Simulation summary

Task: estimate the r2SCAN+rVV10 result for Th6Ir2O8H9 (P4/m).
Answer: cell volume (25 atoms) 289.8 Å³ and volume per atom 11.59 Å³

Q: What does r2SCAN give for WCoNi (C2)?
A: The cell volume is 72.06 Å³ and the number of formula units Z is 2.

Task: estimate the MACE-MPA-0+D3(BJ) (machine-learned potential) result for SnSiO4 (P6_3).
Answer: cell volume 228.6 Å³ and number of formula units Z 2

Task: estimate the r2SCAN result for Ca2AgSn5 (I-42m).
Answer: cell volume 417.9 Å³ and number of atoms in the cell 16

Q: What does MACE-MPA-0+D3(BJ) (machine-learned potential) give for InAlS3 (R32)?
A: The cell volume (hexagonal axes, Z = 6) is 581.9 Å³.

Task: estimate the PBEsol result for Mg2Ni3PdAl2 (I4mm).
Answer: cell volume (16 atoms) 212.6 Å³

Task: estimate the MACE-MPA-0 (machine-learned potential) result for Ir4Sb3AsTe4 (Cm).
Answer: cell volume (24 atoms) 549.1 Å³

Q: What does PBEsol give for AgCu3Al3 (R3m)?
A: The cell volume (hexagonal axes, 21 atoms) is 291.6 Å³.

Task: estimate the r2SCAN result for Cd2SnGeN4 (I-42m).
Answer: cell volume 227.7 Å³ and number of formula units Z 2

Task: estimate the r2SCAN result for V2NiCu (P4/mmm).
Answer: cell volume (Z = 1) 47.75 Å³ and volume per atom 11.94 Å³

Task: estimate the PBEsol result for Ba2MnN4 (Fmmm).
Answer: cell volume 406.4 Å³, number of atoms in the cell 28 and volume per atom 14.51 Å³

Task: estimate the r2SCAN+rVV10 result for NiSc2O (R3m).
Answer: cell volume (hexagonal axes) 164.7 Å³ and number of atoms in the cell 12

Q: What does r2SCAN give for AgCuSb2Se4 (C2/c)?
A: The cell volume is 820.2 Å³, the number of atoms in the cell is 32 and the volume per atom is 25.63 Å³.

Q: What does SevenNet-0 (machine-learned potential) give for TaNb5Mo6 (Immm)?
A: The cell volume is 408.2 Å³ and the number of formula units Z is 2.

Q: What does r2SCANh give for CdHfO3 (I4/mcm)?
A: The cell volume (20 atoms) is 253.6 Å³ and the volume per atom is 12.68 Å³.

Q: What does r2SCAN give for Lu2Si2O7 (C2/m)?
A: The cell volume (Z = 2) is 275.8 Å³ and the volume per atom is 12.54 Å³.

Task: estimate the r2SCAN result for K3CmV2O8 (P2_1/m).
Answer: cell volume (28 atoms) 439.3 Å³ and volume per atom 15.69 Å³

Q: What does PBEsol give for Cd2SeTe (I-42d)?
A: The cell volume is 496.0 Å³, the number of formula units Z is 4 and the volume per atom is 31.00 Å³.

Q: What does PBE give for LaSi2NbO8 (I-4m2)?
A: The cell volume is 291.0 Å³ and the number of atoms in the cell is 24.

Task: estimate the r2SCAN result for LaPdHg (P-62m).
Answer: cell volume (Z = 3) 214.1 Å³

Task: estimate the r2SCAN+rVV10 result for Na3SnSb3 (P2_1/c).
Answer: cell volume (Z = 4) 942.5 Å³

Q: What does PBE+D3(BJ) give for PtSTe (P2_1/m)?
A: The cell volume (6 atoms) is 125.1 Å³ and the volume per atom is 20.86 Å³.

Q: What does PBE give for TaRhB (Pnma)?
A: The cell volume is 148.7 Å³ and the number of atoms in the cell is 12.

Q: What does r2SCAN give for K3Ca2Ni4Fe2O16 (P-3m1)?
A: The cell volume (Z = 1) is 360.4 Å³.